Simulation summary

Compound	Space group	System	Theory	Remark	Result
monoclinic PrP5 (praseodymium pentaphosphide)	P2_1/m	mobile electrons	HSE06	-	Seebeck coefficient at 600 K (doping 1e+18 per cm³) -450 μV/K; Seebeck coefficient at 600 K (doping 1e+19 per cm³) -299 μV/K; Seebeck coefficient at 600 K (doping 1e+20 per cm³) -126 μV/K
monoclinic Pt3Sr2O8	C2/m	-	r2SCAN + SOC	The undoped crystal's own electrons and holes change the coefficient by 10 μV/K or more up to 10¹⁸ per cm³ at 900 K, and the second set's often at heavier doping and lower temperature too. Those values hang on the gap, and on giving electrons and holes the same relaxation time. r2SCAN usually makes a gap too narrow. HSE06 gives these bands a gap of 2.90 eV	undoped Seebeck coefficient with scattering by density of states (900 K) -216 μV/K
tetragonal PtPd2Ta	I-4m2	-	r2SCAN	-	shear modulus 104 GPa; Young's modulus 274 GPa; Poisson ratio 0.32; density 16 g/cm³; hydrostatic bulk modulus 251 GPa; universal anisotropy index 0.61
monoclinic TaNaOCl4	C2	-2.4% biaxial strain in the (100) plane	HSE06+D3(BJ)	-	lowest optical phonon at the zone centre (negative if imaginary) 39.03 cm⁻¹
a-Nb0.61Si0.26Zr0.13O2.305	-	-	r2SCAN+rVV10	a learned potential made the glass; the cells have voids; this method failed its lab check; its conductivities tend to be low	Allen-Feldman thermal conductivity at 300 K 0.728 W/(m K); thermal diffusivity at 300 K 0.366 mm²/s
monoclinic Bi2Ni2Pd2Zr3As2	Pm	-	r2SCAN	-	mean distance from the As site to its first shell of neighbours 2.528 Å
orthorhombic Pd8La2As	Amm2	-	r2SCAN	-	elastic constant (C11) 201 GPa; elastic constant (C12) 80.7 GPa; elastic constant (C13) 96.2 GPa; elastic constant (C22) 169 GPa; elastic constant (C23) 115 GPa; elastic constant (C33) 177 GPa
rhombohedral ZnSe (zinc monoselenide)	R3m	-1% biaxial strain in the (0001) plane	r2SCAN	-	energy relative to the unstrained cell 1.940 meV/atom; mean in-plane stress, positive in tension -1.388 GPa
orthorhombic Y3ONTe2	Pnma	-	r2SCAN	without LO-TO splitting	highest zone-center phonon 624 cm⁻¹
trigonal WVCoN4	P3m1	-	r2SCAN	-	largest atomic moment 1.14 μB; magnetisation 0.00 T; lead of parallel spins over the best other order -169 meV per magnetic atom
orthorhombic SnSc4Se3	Cmmm	-1.5% biaxial strain in the (010) plane	rMS-RPBEl	-	theoretical band gap 0.00 eV
hexagonal Pt2CaB	P6_222	-	r2SCAN	-	reflectance (450 nm) 48 %; reflectance (550 nm) 52 %; reflectance (633 nm) 54 %; reflectance (650 nm) 53 %
moganite-type aluminium orthophosphate	P2/c	at 300 K	r2SCAN	-	cubic forces at classical thermal displacements percent of harmonic 13
monoclinic Ta2CoZn2O8	C2/c	-	HSE06	-	theoretical least direct gap 4.29 eV
tetragonal IrCoSc2	P4/mmm	-	r2SCAN	-	bulk modulus 140 GPa
NaMnIn2Cl5	Cmc21	-	r2SCAN+U+rVV10	-	quadrupole coupling size (Mn) 14.9 MHz; highest NQR line (Mn) 4.23 MHz